{"formula": "LaCu2Sn2", "sg": "P4/nmm", "xc": "r²SCAN", "unit-cell volume (Z = 2) [Å³]": 214.7, "volume per atom [Å³]": 21.47}
{"formula": "CdZnO2", "sg": "R-3m", "xc": "GGA-PBEsol", "cell volume V (hexagonal axes) [Å³]": 269.8, "number of atoms in the cell": 24}
{"formula": "Tm2HfN3", "sg": "Immm", "xc": "r²SCAN", "cell volume [Å³]": 153.7, "number of atoms in the cell": 12, "volume per atom [Å³]": 12.81}
{"formula": "LiBi", "sg": "P4/mmm", "xc": "PBE+D3", "cell volume V (2 atoms) [Å³]": 46.04}
{"formula": "CaCu", "sg": "Pm-3m", "xc": "r²SCAN", "unit cell volume [Å³]": 44.07, "number of atoms in the cell": 2}
{"formula": "ScCrF5", "sg": "C2/c", "xc": "r2SCAN+U", "volume of the unit cell [Å³]": 379.7, "number of formula units Z": 4}
{"formula": "MgZnS2", "sg": "P3m1", "xc": "AM05", "volume of the conventional unit cell [Å³]": 83.89, "number of atoms in the cell": 4, "volume per atom [Å³]": 20.97}
{"formula": "Tm4GeSe3", "sg": "I4/mmm", "xc": "r2SCAN+rVV10", "unit-cell volume [Å³]": 363.0, "number of formula units Z": 2, "volume per atom [Å³]": 22.69}
{"formula": "Ti6Al3CN2", "sg": "C2/m", "xc": "HSE12s", "unit-cell volume [Å³]": 315.5, "number of formula units Z": 2}
{"formula": "Ta2NbC3", "sg": "Cmmm", "xc": "GGA-PBEsol", "volume of the conventional unit cell [Å³]": 263.5, "number of formula units Z": 4}
{"formula": "Ga8P3As2Sb3", "sg": "Pm", "xc": "SevenNet-0 (machine-learned potential)", "cell volume [Å³]": 391.8, "number of atoms in the cell": 16}
{"formula": "digold trioxide (Au2O3)", "sg": "Fdd2", "xc": "HSE", "cell volume (40 atoms) [Å³]": 531.7}
{"formula": "Pt4AgAu", "sg": "P3m1", "xc": "r²SCAN", "unit cell volume (24 atoms) [Å³]": 381.4}
{"formula": "Ba3RuP3", "sg": "P4/nmm", "xc": "r²SCAN", "volume of the conventional unit cell (14 atoms) [Å³]": 439.6}
{"formula": "Ag2B2SSe3", "sg": "C2", "xc": "DFT-LDA", "unit cell volume [Å³]": 276.9, "number of formula units Z": 2, "volume per atom [Å³]": 17.31}
{"formula": "elemental iron (Fe)", "sg": "Fm-3m", "xc": "GGA-PBE", "remark": "doubtful", "volume of the unit cell [Å³]": 42.11, "number of atoms in the cell": 4, "volume per atom [Å³]": 10.53}
{"formula": "zinc-blende SiGe", "xc": "GFN1-xTB (tight binding)", "unit-cell volume (8 atoms) [Å³]": 185.1, "volume per atom [Å³]": 23.14}
{"formula": "Ti2AgGa", "sg": "Fm-3m", "xc": "r2SCAN+rVV10", "volume of the unit cell [Å³]": 260.3, "number of formula units Z": 4}
{"formula": "CsCuZrS3", "sg": "Cmcm", "xc": "MS2", "volume of the conventional unit cell [Å³]": 574.1, "number of formula units Z": 4}
{"formula": "KLiFeS2", "sg": "Cm", "xc": "r²SCAN", "volume of the conventional unit cell (40 atoms) [Å³]": 810.4, "volume per atom [Å³]": 20.26}
{"formula": "KY4In2N3", "sg": "R-3m", "xc": "GGA-PBEsol", "unit-cell volume (hexagonal axes, Z = 3) [Å³]": 605.1, "volume per atom [Å³]": 20.17}
{"formula": "Sc3HfTa2P6", "sg": "C2/m", "xc": "r²SCAN", "unit-cell volume [Å³]": 419.2, "number of formula units Z": 2}
{"formula": "TaNbC2", "sg": "P-3m1", "xc": "GGA-PBEsol", "cell volume [Å³]": 131.8, "number of atoms in the cell": 12}
{"formula": "Ca3Mg4", "sg": "P63/m", "xc": "r2SCAN+D3(BJ)", "unit cell volume (Z = 2) [Å³]": 416.5, "volume per atom [Å³]": 29.75}